Simulation summary

Crystal & Space group & System & Theory & Remark & Result & measured \\
\hline
CoS & P4/m & - & DFT-r2SCAN & - & conduction-band effective mass 9.60 mₑ & - \\
Mg2HfZr3N6 & P63/mmc & - & DFT-r2SCAN & - & theoretical density 6.99 g/cm^3; energy above the convex hull of competing phases 22 meV per atom; cohesive energy per atom 6.38 eV atom⁻¹; electronic DOS g(EF) 0.08 per eV per atom & - \\
WMnAs & P4/nmm & - & DFT-PBEsol & not the ground state; without LO-TO splitting & top zone-centre optical mode 262 cm⁻¹ & - \\
SrNi3Sn2 & C2/m & - & DFT-r2SCAN & - & Vzz(Sr) -5.90 ×10²¹ V/m²; Sr-site field-gradient asymmetry parameter 0.31; magnitude of the Sr quadrupole coupling constant 43.5 MHz; highest Sr NQR frequency 7.19 MHz & - \\
ordered CdTe0.5Se0.5 & R3m & - & r2SCAN+rVV10 & - & theoretical density 5.70 g/cm^3; energy above the convex hull of competing phases 19 meV per atom; cohesive energy per atom 2.57 eV atom⁻¹ & - \\
B-Ta2O5 & - & V_O, site (0.11, 0.45, 0.97), multiplicity 8, Wyckoff letter f & DD-RSH-CAM & further charges may be stable & E_ZPL (hole capture, initial charge +1) 4.59 eV; lattice relaxation energy for hole capture by the +1 charge state 1.18 eV; average phonon energy for hole capture in charge state +1 76 meV; S (Huang–Rhys, lower bound) for h⁺ capture at q = +1 15.4; classical hole capture barrier (q = +1) 2.48 eV; luminescence peak if a centre of charge +1 captures a hole radiatively 3.42 eV & - \\
Sr-Zn-Al compound Sr3Zn2Al3 & Cmcm & - & DFT-r2SCAN & - & plasma frequency 2.91 eV; Fermi velocity vF (rms) 3.84 ×10⁵ m/s; figure of merit ρ0λ 26.8 ×10⁻¹⁶ Ω m²; smallest principal plasma frequency 1.94 eV; Drude plasma energy (maximum over directions) 3.91 eV; product of resistivity and electron mean free path along the most favourable axis 15.9 ×10⁻¹⁶ Ω m² & - \\
LaAuS2 & Pnnm & - & r2SCAN+rVV10 & - & elastic constant C11 58.7 GPa; elastic constant C12 49.9 GPa; elastic constant C13 40.2 GPa; elastic constant C22 83.9 GPa; elastic constant C23 50.3 GPa; elastic constant C33 85.6 GPa & - \\
Pd-Cu-Ga compound Pd2Cu5Ga & Pbam & - & phonons alone in r2SCAN, at 300 K & - & conduction-electron mean free path at room temperature calculated with r2SCAN plus any correction for spin-orbit interaction 24.8 nm; resistivity due to phonon scattering at room temperature, calculated with the r2SCAN functional and any correction for spin-orbit interaction 6.75 micro-ohm cm & - \\
ZrPt7Si2 & I4/mmm & - & DFT-r2SCAN & - & (ρλ)_max (worst transport axis) 23.8 ×10⁻¹⁶ Ω m² & - \\
iron titanium niobium oxide FeTi3Nb2O12 & Pmna & - & r2SCAN+U & - & theoretical density 4.83 g/cm^3; energy above the convex hull of competing phases 32 meV per atom & - \\
LaSbS3 & Pnma & - & DFT-r2SCAN & - & average Bader charge of La 1.95 e; average Bader charge of Sb 1.25 e; average Bader charge of S -1.07 e & - \\
Cs2Cd2SSe2 & C2/m & with the lattice vectors of Rb2Cd2SSe2 & DFT-r2SCAN & - & min. optical phonon freq. at Γ (imag. as negative) 35.42 cm⁻¹; one-third of the trace of the high-frequency dielectric tensor 4.813; directionally averaged long-wavelength refractive index 2.194 & - \\
La-Ag-Mg-Cd compound LaAgMgCd4 & P4/mmm & - & DFT-PBEsol & - & min. optical phonon freq. at Γ (imag. as negative) 23.73 cm⁻¹ & - \\
InAl4N3As2 & I-4m2 & - & DFT-r2SCAN & - & min. optical phonon freq. at Γ (imag. as negative) 42.63 cm⁻¹ & - \\
Al2Te3 & Cc & - & DFT-HSE06 & - & calculated electronic band gap 2.09 eV & Al2Te3 (phase not stated): band gap 2.5 eV \\
lithium chromium fluoride Li2CrF6 & P21/c & - & r2SCAN+U shifted to the HSE06 gap & - & RI (long-wavelength limit) 1.60; optical permittivity ε_opt 2.57; refractive index at a wavelength of 589 nm 1.63; optical anisotropy Δn in the long-wavelength limit 0.062; 589 nm birefringence 0.073; constringence 23 & - \\
zirconium niobium silicide ZrNbSi & Pnma & - & DFT-r2SCAN & - & average atomic basin volume of zirconium from Bader analysis 15.2 Å3; average atomic basin volume of niobium from Bader analysis 17.7 Å3; average atomic basin volume of silicon from Bader analysis 21.3 Å3 & - \\
orthorhombic Ca3Mn2O7 & Cmc21 & - & r2SCAN+U and PBEsol+U & - & static dielectric constant 25.1 & - \\
Ti2Ni2RhPtAl2 & P-4m2 & - & DFT-r2SCAN & - & plasma frequency 2.47 eV; Fermi velocity vF (rms) 3.13 ×10⁵ m/s; figure of merit ρ0λ 27.7 ×10⁻¹⁶ Ω m²; smallest principal plasma frequency 0.82 eV; Drude plasma energy (maximum over directions) 4.12 eV; product of resistivity and electron mean free path along the most favourable axis 10.7 ×10⁻¹⁶ Ω m² & - \\
CrMnGaC & P-3m1 & - & DFT-r2SCAN & - & bulk elastic modulus 154 GPa & - \\
BaGe7P12 & R-3 & mobile electrons & HSE06 + SOC & - & Seebeck coefficient at 900 K and a carrier concentration of 1e+18 cm⁻³ -737 uV/K; Seebeck coefficient at 900 K and a carrier concentration of 1e+19 cm⁻³ -539 uV/K; Seebeck coefficient at 900 K and a carrier concentration of 1e+20 cm⁻³ -341 uV/K; Seebeck coefficient at 900 K and a carrier concentration of 1e+21 cm⁻³ -141 uV/K & - \\
Rb2ReBr2Cl4 & I4/mmm & - & r2SCAN+rVV10 & - & E_hull 4 meV per atom; cohesive energy per atom 3.51 eV atom⁻¹; theoretical density 4.27 g/cm^3; DFT+SOC formation energy -1.512 eV atom⁻¹ & - \\
low-temperature La2WO6 & - & Zr_La, lattice site 4a (0.07 0.08 0.92), growth environment most favourable for its incorporation & r2SCAN with HSE06 band edges & further charges may be stable & defect formation energy at the valence band maximum (q = +2) -3.73 eV; defect formation energy at the valence band maximum (q = +1) -2.67 eV; defect formation energy at the valence band maximum (q = 0) 1.08 eV & - \\